Within r2SCAN+rVV10, C$_{16}$H$_{17}$F$_3$N$_2$O$_2$ (space group P$\bar{1}$) is found to have an E_above_hull of 311 meV atom⁻¹, an atomization energy per atom of 4.79 eV atom⁻¹ and a crystal density of 1.51 g cm⁻³.